Simulation summary

La2Si2O7 (P1)
functional: r2SCAN meta-GGA
centre of the most intense infrared absorption band: 964 cm⁻¹
highest infrared intensity among the vibrational modes: 697 km/mol
total intensity of the IR-active modes: 9115 km/mol
maximum polar-mode LO frequency ω_LO: 1060 cm⁻¹

Sr3Fe3SbSi2O14 (P321)
functional: r²SCAN+U and HSE06
centre of the most intense infrared absorption band: 852 cm⁻¹
highest infrared intensity among the vibrational modes: 2755 km/mol
total intensity of the IR-active modes: 16616 km/mol
maximum polar-mode LO frequency ω_LO: 1016 cm⁻¹

MgGeP2 (P-4m2)
functional: r2SCAN meta-GGA
centre of the most intense infrared absorption band: 391 cm⁻¹
highest infrared intensity among the vibrational modes: 532 km/mol
total intensity of the IR-active modes: 1537 km/mol
maximum polar-mode LO frequency ω_LO: 438 cm⁻¹

defect chalcopyrite CdAl2Te4 (I-4)
functional: r²SCAN+rVV10 and r²SCAN
centre of the most intense infrared absorption band: 289 cm⁻¹
highest infrared intensity among the vibrational modes: 494 km/mol
total intensity of the IR-active modes: 1723 km/mol
maximum polar-mode LO frequency ω_LO: 338 cm⁻¹

Bi2MgSnO6 (R3)
functional: r2SCAN meta-GGA
centre of the most intense infrared absorption band: 327 cm⁻¹
highest infrared intensity among the vibrational modes: 1766 km/mol
total intensity of the IR-active modes: 9078 km/mol
maximum polar-mode LO frequency ω_LO: 656 cm⁻¹

PbSc2S4 (Pnma)
functional: r2SCAN meta-GGA
centre of the most intense infrared absorption band: 276 cm⁻¹
highest infrared intensity among the vibrational modes: 862 km/mol
total intensity of the IR-active modes: 5935 km/mol
maximum polar-mode LO frequency ω_LO: 385 cm⁻¹

La4O4Se3 (Amm2)
functional: r2SCAN meta-GGA
centre of the most intense infrared absorption band: 284 cm⁻¹
highest infrared intensity among the vibrational modes: 2432 km/mol
total intensity of the IR-active modes: 8610 km/mol
maximum polar-mode LO frequency ω_LO: 508 cm⁻¹

Zn5In2Te8 (I-4m2)
functional: r²SCAN+rVV10 and r²SCAN
centre of the most intense infrared absorption band: 154 cm⁻¹
highest infrared intensity among the vibrational modes: 351 km/mol
total intensity of the IR-active modes: 2022 km/mol
maximum polar-mode LO frequency ω_LO: 215 cm⁻¹

BaTiF5 (C2/c)
functional: r²SCAN+U and HSE06
centre of the most intense infrared absorption band: 541 cm⁻¹
highest infrared intensity among the vibrational modes: 865 km/mol
total intensity of the IR-active modes: 2395 km/mol
maximum polar-mode LO frequency ω_LO: 680 cm⁻¹

CuInSiTe4 (I-4)
functional: r²SCAN+rVV10 and r²SCAN
centre of the most intense infrared absorption band: 352 cm⁻¹
highest infrared intensity among the vibrational modes: 438 km/mol
total intensity of the IR-active modes: 1051 km/mol
maximum polar-mode LO frequency ω_LO: 360 cm⁻¹

Sr8PtSi2O14 (C2)
functional: r2SCAN meta-GGA
centre of the most intense infrared absorption band: 892 cm⁻¹
highest infrared intensity among the vibrational modes: 1539 km/mol
total intensity of the IR-active modes: 14327 km/mol
maximum polar-mode LO frequency ω_LO: 978 cm⁻¹

KFe(HPO3)2 (P63mc)
functional: r²SCAN+U and HSE06
centre of the most intense infrared absorption band: 1033 cm⁻¹
highest infrared intensity among the vibrational modes: 2881 km/mol
total intensity of the IR-active modes: 8523 km/mol
maximum polar-mode LO frequency ω_LO: 2561 cm⁻¹

TiTa3O6 (R-3)
functional: r²SCAN+U
centre of the most intense infrared absorption band: 650 cm⁻¹
highest infrared intensity among the vibrational modes: 5179 km/mol
total intensity of the IR-active modes: 14500 km/mol
maximum polar-mode LO frequency ω_LO: 752 cm⁻¹

Na3Ca3GaP4 (P63mc)
functional: r2SCAN meta-GGA
centre of the most intense infrared absorption band: 205 cm⁻¹
highest infrared intensity among the vibrational modes: 1387 km/mol
total intensity of the IR-active modes: 4841 km/mol
maximum polar-mode LO frequency ω_LO: 359 cm⁻¹

MgGa2Te4 (I-42m)
functional: r²SCAN+rVV10 and r²SCAN
centre of the most intense infrared absorption band: 180 cm⁻¹
highest infrared intensity among the vibrational modes: 556 km/mol
total intensity of the IR-active modes: 1357 km/mol
maximum polar-mode LO frequency ω_LO: 273 cm⁻¹

Sr4GeSe5 (I4)
functional: r²SCAN+rVV10 and r²SCAN
centre of the most intense infrared absorption band: 18 cm⁻¹
highest infrared intensity among the vibrational modes: 731 km/mol
total intensity of the IR-active modes: 2410 km/mol
maximum polar-mode LO frequency ω_LO: 220 cm⁻¹

Ag2BeGeSe4 (I-4)
functional: r2SCAN meta-GGA
centre of the most intense infrared absorption band: 463 cm⁻¹
highest infrared intensity among the vibrational modes: 907 km/mol
total intensity of the IR-active modes: 1994 km/mol
maximum polar-mode LO frequency ω_LO: 480 cm⁻¹

FeGeS (P21/c)
functional: r2SCAN meta-GGA
centre of the most intense infrared absorption band: 223 cm⁻¹
highest infrared intensity among the vibrational modes: 620 km/mol
total intensity of the IR-active modes: 2294 km/mol
maximum polar-mode LO frequency ω_LO: 427 cm⁻¹

Cd5TeSe4 (P3m1)
functional: r²SCAN+rVV10 and r²SCAN
centre of the most intense infrared absorption band: 165 cm⁻¹
highest infrared intensity among the vibrational modes: 599 km/mol
total intensity of the IR-active modes: 1486 km/mol
maximum polar-mode LO frequency ω_LO: 202 cm⁻¹

SrBi2B4O10 (P-1)
functional: r2SCAN meta-GGA
centre of the most intense infrared absorption band: 1296 cm⁻¹
highest infrared intensity among the vibrational modes: 2194 km/mol
total intensity of the IR-active modes: 16597 km/mol
maximum polar-mode LO frequency ω_LO: 1484 cm⁻¹

ZnGaAlS4 (I-4)
functional: r2SCAN meta-GGA
centre of the most intense infrared absorption band: 425 cm⁻¹
highest infrared intensity among the vibrational modes: 916 km/mol
total intensity of the IR-active modes: 2512 km/mol
maximum polar-mode LO frequency ω_LO: 481 cm⁻¹

CsCuS4 (P212121)
functional: r²SCAN+rVV10 and r²SCAN
centre of the most intense infrared absorption band: 481 cm⁻¹
highest infrared intensity among the vibrational modes: 73.8 km/mol
total intensity of the IR-active modes: 368 km/mol
maximum polar-mode LO frequency ω_LO: 485 cm⁻¹

Rb2NaTiF6 (Immm)
functional: r²SCAN+U and HSE06
centre of the most intense infrared absorption band: 504 cm⁻¹
highest infrared intensity among the vibrational modes: 479 km/mol
total intensity of the IR-active modes: 2163 km/mol
maximum polar-mode LO frequency ω_LO: 583 cm⁻¹

Sr2Hf3S8 (C2/m)
functional: r²SCAN+rVV10 and r²SCAN
centre of the most intense infrared absorption band: 165 cm⁻¹
highest infrared intensity among the vibrational modes: 2151 km/mol
total intensity of the IR-active modes: 6945 km/mol
maximum polar-mode LO frequency ω_LO: 363 cm⁻¹

YWN3 (Cmcm)
functional: r2SCAN meta-GGA
centre of the most intense infrared absorption band: 612 cm⁻¹
highest infrared intensity among the vibrational modes: 3526 km/mol
total intensity of the IR-active modes: 9261 km/mol
maximum polar-mode LO frequency ω_LO: 981 cm⁻¹

Rb2ZrF6 (P-3m1)
functional: r2SCAN meta-GGA
centre of the most intense infrared absorption band: 499 cm⁻¹
highest infrared intensity among the vibrational modes: 1091 km/mol
total intensity of the IR-active modes: 2162 km/mol
maximum polar-mode LO frequency ω_LO: 582 cm⁻¹

CuMg2TeO6 (P1)
functional: r²SCAN and HSE06
centre of the most intense infrared absorption band: 516 cm⁻¹
highest infrared intensity among the vibrational modes: 1139 km/mol
total intensity of the IR-active modes: 6398 km/mol
maximum polar-mode LO frequency ω_LO: 775 cm⁻¹

ScGeTaO6 (P42nm)
functional: r2SCAN meta-GGA
centre of the most intense infrared absorption band: 271 cm⁻¹
highest infrared intensity among the vibrational modes: 2316 km/mol
total intensity of the IR-active modes: 11484 km/mol
maximum polar-mode LO frequency ω_LO: 818 cm⁻¹

TlTbS2 (R-3m)
functional: r²SCAN+rVV10 and r²SCAN
centre of the most intense infrared absorption band: 177 cm⁻¹
highest infrared intensity among the vibrational modes: 1287 km/mol
total intensity of the IR-active modes: 1959 km/mol
maximum polar-mode LO frequency ω_LO: 289 cm⁻¹

Ba2Mg2CuP3 (P63/mmc)
functional: r2SCAN meta-GGA
centre of the most intense infrared absorption band: 303 cm⁻¹
highest infrared intensity among the vibrational modes: 1515 km/mol
total intensity of the IR-active modes: 3811 km/mol
maximum polar-mode LO frequency ω_LO: 368 cm⁻¹

RbCu2Br3 (Cmcm)
functional: r²SCAN+rVV10 and r²SCAN
centre of the most intense infrared absorption band: 142 cm⁻¹
highest infrared intensity among the vibrational modes: 40.9 km/mol
total intensity of the IR-active modes: 267 km/mol
maximum polar-mode LO frequency ω_LO: 222 cm⁻¹

Al2TiO5 (Cmc21)
functional: r2SCAN meta-GGA
centre of the most intense infrared absorption band: 545 cm⁻¹
highest infrared intensity among the vibrational modes: 2657 km/mol
total intensity of the IR-active modes: 8865 km/mol
maximum polar-mode LO frequency ω_LO: 943 cm⁻¹